Simulation summary

Calculations on AgIn5Se4S4 (space group P-42m) with r²SCAN+rVV10 yield a net moment of 0.00 μB/formula unit.
Calculations on copper gallium oxide (Cu₃GaO₃) (space group C2/m) with DFT (r2SCAN) (remark: the magnetic order is undecided) yield a total magnetic moment per formula unit of 0.4 Bohr magnetons.
With vdW-DF-cx, we obtain for Bi₂OTe₂ (space group P4/nmm) a net moment of 0.00 μB/formula unit.
With r²SCAN+rVV10, we obtain for uranium dinitride (space group Fm3̄m) a net moment of 0.00 μB/formula unit.